compound	symmetry	case	theory	remark	result
potassium nickel technetium oxide KNiTc₂O₈	C2/m, monoclinic	-	r2SCAN+U	-	volume 16.0 Å³/atom
CmNi	Cmcm, orthorhombic	-	DFT (r2SCAN)	-	volume 20.2 Å³/atom
KAg₃Mn(CN)₆	P312, trigonal	-	DFT (r2SCAN)	-	total magnetic moment per atom 0.00 μ_B/atom
Fr₂CsI₃Cl₆	C2/m, monoclinic	-	DFT-PBEsol	-	formation energy from the elements -1.25 eV/atom
ordered Ga₀.₅Al₀.₅N	I4̄2d, tetragonal	N-on-Ga antisite (N_Ga), in the growth that favours it most	r2SCAN with HSE06 band edges	further charges may be stable	defect formation energy with EF halfway between the VBM and CBM 9.30 eV
C6H16Al2Cl4N2	P-1	at 0.5 GPa	r2SCAN+D3(BJ)	-	maximum first-shell bond length around chlorine 2.114 Å; volume change -3.966 %
hafnium tin telluride HfSn₂Te₆	-	two-dimensional structure	r2SCAN+rVV10	doubtful: it includes the strain energy of another functional's geometry	formation energy from the elements -0.31 eV/atom
TiPt₈Zn₂ intermetallic	C2/m, monoclinic	-	DFT (r2SCAN)	-	calculated VBM–CBM gap 0.00 eV
thulium antimonide Tm₃Sb	P4₂/n, tetragonal	-	r2SCAN+rVV10	-	per-atom electron population of the occupied Tm(5d) states 2.1; centre of gravity of the occupied Tm 5d states with respect to the Fermi energy -1.53 eV; per-atom electron population of the occupied Sb(5s) states 1.4; centre of gravity of the occupied Sb 5s states with respect to the Fermi energy -10.13 eV; per-atom electron population of the occupied Sb(5p) states 3.7; centre of gravity of the occupied Sb 5p states with respect to the Fermi energy -3.46 eV
Sr₂Ag₄InSn₃ intermetallic	P4̄m2, tetragonal	-	DFT (r2SCAN)	-	real part of the dielectric function at 633 nm -7.7; imaginary part of the dielectric constant at a wavelength of 633 nm 8.2
barium strontium oxide Ba₃Sr₄O₇	Immm, orthorhombic	interstitial Sr (Srᵢ), in the growth that favours it most	r2SCAN with HSE06 band edges	further charges may be stable	formation energy E_f of the defect with charge 0 for a Fermi level at the top of the valence band 6.01 eV
barium palladium germanide BaPd₂Ge₂	I4/mmm, tetragonal	-	DFT (r2SCAN)	-	DOS(EF) 0.55 per eV per atom
Be₃CdSeTe₃	R3m, rhombohedral	-	DFT (r2SCAN)	-	wavenumber of the lowest-lying optical phonon at the Brillouin zone centre (negative if imaginary) 33.78 cm⁻¹; direction-averaged optical dielectric constant 6.905; polarization-averaged long-wavelength refractive index 2.628
cesium zirconium selenide Cs₂ZrSe₃	Cmcm, orthorhombic	electron transport	HSE06+SOC	-	maximum PF/τ at 300 K 15 ×10¹⁰ W/(m K² s); maximum PF/τ at 600 K 25 ×10¹⁰ W/(m K² s); maximum PF/τ at 900 K 30 ×10¹⁰ W/(m K² s)
LaAgSnSe3	P21/m	-	r2SCAN+rVV10	-	electric field gradient Vzz at Ag 3.24 ×10²¹ V/m²; (Vxx − Vyy)/Vzz at the Ag site 0.59; electric field gradient Vzz at La -6.15 ×10²¹ V/m²; (Vxx − Vyy)/Vzz at the La site 0.89; magnitude of CQ(La) 30.6 MHz; highest La NQR frequency 6.00 MHz
cesium copper nickel chloride Cs₂CuNiCl₆	I4/mmm, tetragonal	-	r2SCAN+U+rVV10	-	energy above the convex hull 50 meV/atom; volumetric mass density 4.04 g cm⁻³
TiVIr₂ intermetallic	Cmcm, orthorhombic	-	DFT (r2SCAN)	-	ρλ along the worst axis 21.1 ×10⁻¹⁶ Ω m²
ordered Au₃In₀.₅Al₀.₅	C2/m, monoclinic	-	DFT (r2SCAN)	-	electronic density of states N(EF) with SO coupling 0.32 per eV per atom
ilmenite-type TiSnO₃	R3̄, rhombohedral	-	r2SCAN+rVV10	-	per-atom electron population of the occupied O(2p) states 4.9; barycentre of the filled part of the O 2p band referenced to the valence band edge Ev -4.37 eV
manganese tantalum telluride MnTaTe₄	P3̄m1, trigonal	-	r2SCAN+rVV10	-	logarithmic volume derivative of the magnetic moment 0.43; hydrostatic bulk modulus 27.0 GPa
rubidium cadmium bromide RbCdBr₃	Pnma, orthorhombic	at 300 K	r2SCAN+rVV10	-	median heat-carrier MFP 8.3 nm; median group velocity of heat-carrying phonons 1.3 km/s; median relaxation time τ of the heat carriers 5.8 ps
ScNi₄Sn intermetallic	F4̄3m, cubic	-	DFT (r2SCAN)	-	Fermi velocity vF (rms) 0.27 ×10⁶ m/s; Allen–Dynes logarithmically averaged phonon energy 13 meV; λ-weighted rms phonon frequency √⟨ω²⟩ 18 meV; EPC constant λ × second moment of the phonon energy ⟨ω²⟩ 120 meV²; phonon energy at which the cumulative electron-phonon coupling λ(ω) reaches half its total 12 meV; maximum phonon energy 43 meV
SnSi4	I-4m2	+1% biaxial strain in the (001) plane	DFT (r2SCAN)	-	perpendicular strain ε⊥ along the (001) normal -0.778 %
calcium palladium nitride Ca₄PdN₂	Cmcm, orthorhombic	C on the N site (C_N)	r2SCAN with HSE06 band edges	-	transition level (-/+) above Ev 0.73 eV; transition level (-/+) below Ec 0.03 eV